First-principles data

r²SCAN+D3(BJ) gives Ag1 Al1 S1 Se1 [R3m] a unit-cell volume (hexagonal axes, 12 atoms) of 276.8 Å³. DFT (PBEsol) gives In2 Li1 Pd1 [Fm3̄m] a volume of the conventional unit cell (16 atoms) of 276.6 Å³.